DFT results

Ca2OsIO6 (C2/m) by r²SCAN -> sizes of spin moments (with spin-orbit coupling, Os) 0.34 μB
monoclinic TiGeO4 (P21/c), evaluated at temperature T = 300 K by r²SCAN -> isochoric heat capacity 3.01 MJ/(m³ K), cubic forces at classical thermal displacements percent of harmonic 13
Rb3N2F9 (P321) by r²SCAN+rVV10 shifted to the HSE06 gap -> onset of direct absorption at 1 per μm 6.14 eV, computed onset above band gap 0.12 eV, onset of direct absorption at 10 per μm 6.38 eV, direct absorption at 589 nm 0.00 per μm, efficiency of an ideal solar cell 0.5 μm thick by direct absorption 0.0 %
orthorhombic Zr3In (Pmmm) by HSE06 -> lowest optical phonon at the zone centre (negative if imaginary) 108.3 cm⁻¹
rhombohedral FeRh4Ge2 (R-3m) by r²SCAN -> nearest neighbours (Rh–Ge) 2.47 Å, nearest neighbours (Fe–Rh) 2.53 Å
monoclinic C14H18N4O4 (P21/c) by HSE06 -> computed band gap 4.88 eV
chalcopyrite lithium gallium ditelluride by r²SCAN -> density 4.59 g/cm³, energy above competing phases -30 meV/atom, cohesive energy 2.98 eV/atom
PbTcO3 (Fd-3m) by r²SCAN -> sizes of spin moments (with spin-orbit coupling, Tc) 1.44 μB, net spin moment (with spin-orbit coupling) 2.50 μB per formula unit
tetragonal Nb2Cr (I4/mmm) by r²SCAN -> field gradient Vzz (Nb) -0.06 ×10²¹ V/m², field gradient's asymmetry (Nb) 0.00, quadrupole coupling size (Nb) 0.477 MHz, highest NQR line (Nb) 0.080 MHz, field gradient Vzz (Cr) 0.15 ×10²¹ V/m², field gradient's asymmetry (Cr) 0.00
monoclinic Cs2Tl3OsO6 (C2/m) by r²SCAN -> field gradient Vzz (Cs) 10.9 ×10²¹ V/m², field gradient's asymmetry (Cs) 0.07, quadrupole coupling size (Cs) 0.903 MHz, highest NQR line (Cs) 0.193 MHz
monoclinic Pb3ZnSTe2Se (Pm), -2.4% uniaxial strain parallel to [001] by HSE06 -> computed smallest direct gap 1.235 eV, energy relative to the unstrained cell 1.544 meV/atom, uniaxial stress, positive in tension -0.666 GPa
spinel nickel orthogermanate by r²SCAN -> density 6.07 g/cm³, energy above competing phases -47 meV/atom, cohesive energy 5.01 eV/atom
orthorhombic BaIn2PaCl8 (Pmmm) by r²SCAN+rVV10 -> hole mass (along a) 16 m_e
rhombohedral AuGaS2 (R-3m) by r²SCAN shifted to the HSE06 gap -> computed onset above band gap 0.94 eV, onset of direct absorption at 10 per μm 2.99 eV, direct absorption at 589 nm 0.00 per μm, efficiency of an ideal solar cell 0.5 μm thick by direct absorption 7.4 %
tetragonal germanium oxide (GeO2) (I41/amd) by LDA -> computed band gap 2.04 eV [expt.: GeO2 (rutile, P42/mnm): optical gap = 5.35 eV (direct-allowed transition)]
monoclinic LiSrAcS3 (P21/m) by r²SCAN+rVV10 shifted to the HSE06 gap -> refractive index at long wavelengths 2.16, electronic permittivity 4.66, refractive index at 589 nm 2.25, birefringence at long wavelengths 0.053, birefringence at 589 nm 0.059, Abbe number 17
stannite CZGS by AMSET (on HSE06's bands) -> mobility of electrons in the photodiode 473.9 cm²/(V s), mobility of holes in the photodiode 75.2 cm²/(V s)
tetragonal Sc5IrZn4 (P4/mmm) by r²SCAN -> states at Fermi level with spin-orbit coupling 0.69 per eV per atom, cohesive energy with spin-orbit coupling 3.78 eV/atom
rhombohedral AgAsS2 (R-3), evaluated at temperature T = 300 K by r²SCAN -> lattice thermal conductivity 0.64 W/(m K), isotopically pure lattice thermal conductivity 0.64 W/(m K), lattice thermal conductivity in 100 nm grains 0.49 W/(m K), lattice thermal diffusivity 0.37 mm²/s, isochoric heat capacity 1.74 MJ/(m³ K), heat capacity weighted anharmonic linewidth percent of frequency 5.8
rhombohedral Sn5STe4 (R-3m), +1% biaxial strain parallel to (10-10) by r²SCAN -> computed band gap 0.00 eV
monoclinic V2Ni6Ru (C2/m) by r²SCAN -> quadrupole coupling size (Ru) 116 MHz, highest NQR line (Ru) 34.7 MHz
orthorhombic YSe3 (Cmcm) by r²SCAN+rVV10 -> colour CIELAB (L*) 85, colour CIELAB (a*) -8, colour CIELAB (b*) 23, colour CIELAB (C*) 25
crystalline W3Ta on amorphous ZrO2 with 2 O/nm² between them by r²SCAN (remark: a learned potential made the glass) -> work function of the parted electrode 4.751 eV, unrelaxed work of separation 4.101 J/m²
VP on GaAs(001) by r²SCAN -> interface energy 1.77 J/m²
Zn0.48In0.39Sn0.13O1.32 glass by r²SCAN+rVV10 (remark: a learned potential made the glass) -> harmonic heat capacity (100 K) 0.190 J/(g K), harmonic heat capacity (150 K) 0.272 J/(g K), harmonic heat capacity (200 K) 0.334 J/(g K), harmonic heat capacity (250 K) 0.378 J/(g K), harmonic heat capacity (300 K) 0.410 J/(g K), harmonic heat capacity (400 K) 0.449 J/(g K)
beta-AuSe (C2/m), +0.5% uniaxial strain along [001] by rVV10 -> lowest optical phonon at the zone centre (negative if imaginary) 52.83 cm⁻¹
orthorhombic YAuSnSeS2 (Cmcm) by r²SCAN+rVV10 -> mean electron effective mass 0.36 electron masses
rhombohedral InGaSe3 (R3m) by r²SCAN+D3(BJ) -> hole mass (harmonic mean over directions) 0.701 m_e
orthorhombic K3Hg11 (Immm) by r²SCAN -> bulk modulus 17 GPa
rhombohedral LaPd4CuIn2 (R-3m) by r²SCAN -> computed band gap 0.00 eV
monoclinic Sc4Se3S2 (C2/m) by r²SCAN+rVV10 -> shear modulus 46 GPa, Young's modulus 114 GPa
monoclinic Au3Sb2F18 (P21/c) by r²SCAN+rVV10 and HSE06 -> highest polar longitudinal frequency 702 cm-1